Calculated properties

When La2Pt6P (C2/m, no. 12) is calculated with r2SCAN, the C_abs/V of a small sphere in water (400–700 nm) is 15 μm²/μm³ and the C_abs/V of a small sphere in water (700–1350 nm) is 4.7 μm²/μm³.
When Ca3AgAu4 (P4/mmm, no. 123) is calculated with r2SCAN, the C_abs/V of a small sphere in water (400–700 nm) is 32 μm²/μm³ and the C_abs/V of a small sphere in water (700–1350 nm) is 6.7 μm²/μm³.